First-principles data

Q: What does DFT-r2SCAN give for cubic SiSn in Fm-3m, No. 225?
A: The unit-cell volume is 177.3 Å³ and the number of formula units Z is 4.

Task: estimate the DFT-r2SCAN result for rhombohedral SnGe3Si10 in R3m, No. 160.
Answer: unit-cell volume (hexagonal axes, 42 atoms) 904.0 Å³

Task: estimate the DFT (LDA) result for trigonal ordered GaTe0.25Se0.5S0.25 in P3m1, No. 156.
Answer: unit-cell volume (8 atoms) 192.1 Å³

Q: What does DFT-PBEsol give for orthorhombic CrRh2 in Immm, No. 71 (remark: not the ground state; doubtful)?
A: The unit-cell volume (Z = 2) is 76.85 Å³.

Q: What does RPBE give for Na2AlBC2 in P-6m2?
A: The unit-cell volume (6 atoms) is 78.97 Å³.

Q: What does DFT-PBEsol give for tetragonal SrPbW2Se8 in I-4, No. 82?
A: The unit-cell volume is 680.1 Å³, the number of formula units Z is 2 and the volume per atom is 28.34 Å³.

Task: estimate the DFT-PBEsol result for rhombohedral ordered ZnS0.8Se0.2 in R3m, No. 160.
Answer: unit-cell volume (hexagonal axes, 30 atoms) 594.5 Å³ and volume per atom 19.82 Å³

Q: What does r²SCAN+rVV10 give for trigonal BiIn3Te6 in P3m1, No. 156?
A: The unit-cell volume is 688.8 Å³ and the number of formula units Z is 2.

Q: What does MS2 give for Cr2O3 in R-3c?
A: The unit-cell volume (hexagonal axes, 30 atoms) is 288.9 Å³.

Task: estimate the PET-MAD-S 1.6 (machine-learned potential) result for trigonal TiNbCAs in P-3m1, No. 164.
Answer: unit-cell volume 110.8 Å³, number of atoms in the cell 8 and volume per atom 13.84 Å³

Task: estimate the r²SCAN+rVV10 result for monoclinic Cs2PbCe2Se6 in C2/m, No. 12.
Answer: unit-cell volume 799.7 Å³ and number of formula units Z 2

Task: estimate the DFT-r2SCAN result for triclinic La12Nb4O27Se in P1, No. 1.
Answer: unit-cell volume (Z = 1) 686.8 Å³

Task: estimate the r²SCAN+U result for Tl3Mg2NiF9 in P-3m1.
Answer: unit-cell volume 204.3 Å³, number of atoms in the cell 15 and volume per atom 13.62 Å³

Q: What does vdW-DF-cx give for rock-salt hafnium(III) nitride in Fm-3m, No. 225?
A: The unit-cell volume is 92.52 Å³ and the number of formula units Z is 4.

Task: estimate the DFT-r2SCAN result for monoclinic La2MnGaO6 in C2/m, No. 12.
Answer: unit-cell volume 240.6 Å³ and number of atoms in the cell 20

Task: estimate the DFT-r2SCAN result for tetragonal Ti3Zn2Si in P4/mmm, No. 123.
Answer: unit-cell volume 88.94 Å³, number of atoms in the cell 6 and volume per atom 14.82 Å³

Q: What does DFT-r2SCAN give for tetragonal LiAm5Se8 in I-4, No. 82?
A: The unit-cell volume is 683.5 Å³ and the number of atoms in the cell is 28.

Task: estimate the PBE+D3(BJ) result for Sn2SSe3 in P-3m1.
Answer: unit-cell volume 282.9 Å³, number of formula units Z 2 and volume per atom 23.58 Å³

Q: What does DFT-PBEsol give for rhombohedral Ga3AlO6 in R3, No. 146?
A: The unit-cell volume (hexagonal axes) is 282.3 Å³ and the number of formula units Z is 3.

Q: What does DFT-r2SCAN give for triclinic TaV5Nb in P-1, No. 2?
A: The unit-cell volume is 205.8 Å³ and the number of formula units Z is 2.

Q: What does DFT (LDA) give for rhombohedral SnSb2Se2Te2 in R-3m, No. 166?
A: The unit-cell volume (hexagonal axes) is 574.9 Å³, the number of formula units Z is 3 and the volume per atom is 27.37 Å³.

Task: estimate the PET-OMAD-S (machine-learned potential) result for cubic calcium difluoride.
Answer: unit-cell volume (Z = 4) 159.1 Å³

Q: What does r²SCAN+rVV10 give for LaGeO2(PO4) in P21/c?
A: The unit-cell volume (Z = 8) is 887.8 Å³ and the volume per atom is 12.33 Å³.

Q: What does DFT-PBE give for BaZn2 in Imma?
A: The unit-cell volume (12 atoms) is 344.6 Å³.